Simulation summary

r2SCAN run on Ca7MgPd (F-43m, #216) finished: unit cell volume = 1361 Å³, number of atoms in the cell = 36
PBE run on Cs4HfTe4 (P-43m, #215) finished: cell volume V (9 atoms) = 473.8 Å³
r2SCAN run on CaMnSiS4 (I-4, #82) finished: unit cell volume = 306.3 Å³, number of atoms in the cell = 14, volume per atom = 21.88 Å³
PET-OMat-S+D3(BJ) (machine-learned potential) run on magnesium gallium selenide (R-3m, #166) finished: cell volume V (hexagonal axes) = 506.2 Å³, number of atoms in the cell = 21
r2SCAN run on SmAu3Al7 (R-3c, #167) finished: unit cell volume (hexagonal axes, 66 atoms) = 1191 Å³
PET-OMAD-S (machine-learned potential) run on Nb5TaSn2 (P-4m2, #115) finished: cell volume = 145.4 Å³, number of formula units Z = 1
MACE-MPA-0+D3(BJ) (machine-learned potential) run on orthorhombic silicon disulfide finished: conventional cell volume (Z = 4) = 290.3 Å³
PBEsol run on BeHgMg2S4 (R3m) finished: unit cell volume (hexagonal axes, 24 atoms) = 503.8 Å³, volume per atom = 20.99 Å³
HSE06 run on Rh4Zn3Sn (I4/mmm, #139) finished: unit cell volume = 225.6 Å³, number of atoms in the cell = 16
CHGNet 0.3.0 (machine-learned potential) run on niobium dioxide (I41/amd, #141) finished: volume of the unit cell = 152.4 Å³, number of formula units Z = 4
PBEsol run on tetragonal barium tungstate finished: cell volume V (24 atoms) = 394.6 Å³
r2SCAN+D4 run on IrTaF9 (P-1) finished: cell volume V = 308.9 Å³, number of formula units Z = 2